DFT results

With r2SCAN meta-GGA, we obtain for monoclinic YZrO3 in C2 (temp. 300 K) a lattice thermal conductivity of 2.7 W/(m K), a k_L (no isotope scattering) of 2.7 W/(m K), a lattice thermal conductivity of a polycrystal with 100 nm grains of 2.0 W/(m K), a lattice thermal diffusivity of 1.1 mm²/s, an isochoric volumetric heat capacity of 2.41 MJ/(m³ K) and a heat-capacity-weighted anharmonic linewidth (% of frequency) of 3.8.
Calculations on orthorhombic Ca5Ga2N4 in Cmce (temp. 600 K) with r2SCAN meta-GGA (remark: metallic, and in good metals electrons carry most of the heat; the lattice part leaves out scattering by electrons, so may be too high) yield a lattice thermal conductivity of 2.4 W/(m K), a k_L (no isotope scattering) of 2.5 W/(m K), a lattice thermal conductivity of a polycrystal with 100 nm grains of 1.9 W/(m K), a lattice thermal diffusivity of 1.1 mm²/s, an isochoric volumetric heat capacity of 2.27 MJ/(m³ K) and a heat-capacity-weighted anharmonic linewidth (% of frequency) of 4.1.
With r2SCAN+rVV10, we obtain for monoclinic Ba3LaS4 in P2/c (temp. 600 K) (remark: metallic, and in good metals electrons carry most of the heat; the lattice part leaves out scattering by electrons, so may be too high) a κ_L,a of 3.6 W/(m K), a lattice contribution to the b-axis thermal conductivity of 3.6 W/(m K) and a lattice thermal conductivity κ_l in the c direction of 3.7 W/(m K).
Calculations on monoclinic CuFeAsO6 in C2/c (temp. 600 K) with r2SCAN+U yield a lattice thermal conductivity of 5.5 W/(m K), a k_L (no isotope scattering) of 5.5 W/(m K), a lattice thermal conductivity of a polycrystal with 100 nm grains of 4.5 W/(m K), a lattice thermal diffusivity of 1.4 mm²/s, an isochoric volumetric heat capacity of 3.85 MJ/(m³ K) and a heat-capacity-weighted anharmonic linewidth (% of frequency) of 2.8.
Calculations on monoclinic K3Eu(PO4)2 in P21/m (temp. 300 K) with r2SCAN meta-GGA yield a κ_L,a of 0.91 W/(m K), a lattice contribution to the b-axis thermal conductivity of 1.3 W/(m K) and a lattice thermal conductivity κ_l in the c direction of 1.2 W/(m K).
Calculations on hexagonal Sm2OSeF2 in P63/m (temp. 300 K) with r2SCAN meta-GGA yield a lattice thermal conductivity of 3.6 W/(m K), a k_L (no isotope scattering) of 3.6 W/(m K), a lattice thermal conductivity of a polycrystal with 100 nm grains of 2.6 W/(m K), a lattice thermal diffusivity of 1.7 mm²/s, an isochoric volumetric heat capacity of 2.15 MJ/(m³ K) and a heat-capacity-weighted anharmonic linewidth (% of frequency) of 1.7.
Calculations on Ba5Os3O15Cl in P63cm (at 600 K) with r2SCAN meta-GGA yield a lattice thermal conductivity of 0.61 W/(m K), a k_L (no isotope scattering) of 0.62 W/(m K), a lattice thermal conductivity of a polycrystal with 100 nm grains of 0.58 W/(m K), a lattice thermal diffusivity of 0.27 mm²/s, an isochoric volumetric heat capacity of 2.26 MJ/(m³ K) and a heat-capacity-weighted anharmonic linewidth (% of frequency) of 7.5.
Calculations on GaCrSbO6 in P42nm (at 300 K) with r2SCAN+U yield a lattice thermal conductivity of 16 W/(m K), a k_L (no isotope scattering) of 16 W/(m K), a lattice thermal conductivity of a polycrystal with 100 nm grains of 9.6 W/(m K), a lattice thermal diffusivity of 5.4 mm²/s, an isochoric volumetric heat capacity of 2.90 MJ/(m³ K) and a heat-capacity-weighted anharmonic linewidth (% of frequency) of 1.3.